Simulation summary

CaMg2N2(0001) grown on Ba2SnO4(001) / r2SCAN+rVV10 / work of separation 0.683 J/m2 / smallest cross-interface atomic separation 2.08 Å / potential step due to the interface dipole 1.64 eV
MgS(100) grown on ZnGa2Te4(100) / r2SCAN+rVV10 / work of separation 0.16 J/m2 / smallest cross-interface atomic separation 3.33 Å / potential step due to the interface dipole -0.07 eV
Fm-3m Li2O(111) on P63mc AlN(11-20) / r2SCAN+rVV10 / work of separation 1.48 J/m2 / smallest cross-interface atomic separation 1.80 Å / potential step due to the interface dipole -2.80 eV
P21/m MoTe2(001) on Fm-3m Ca(110) / r2SCAN+rVV10 / work of separation 1.21 J/m2 / smallest cross-interface atomic separation 2.99 Å / contact potential difference V_CPD 1.72 eV
MgSe2(100) grown on GeF2(011) / r2SCAN+rVV10 / work of separation 0.514 J/m2 / smallest cross-interface atomic separation 1.98 Å / potential step due to the interface dipole 0.0355 eV
TaSi2(10-10) grown on Al(100), coincidence cell 3 / r2SCAN+rVV10 / work of separation 2.78 J/m2 / smallest cross-interface atomic separation 2.50 Å / contact potential difference V_CPD -0.435 eV
Li3Sb(110) grown on RbI(110), coincidence cell 2 / r2SCAN+rVV10 / work of separation 0.378 J/m2 / smallest cross-interface atomic separation 2.67 Å / potential step due to the interface dipole 1.87 eV
PrMg2(110) grown on HfB2(10-11) / r2SCAN+rVV10 / work of separation 2.80 J/m2 / smallest cross-interface atomic separation 2.45 Å / contact potential difference V_CPD -1.15 eV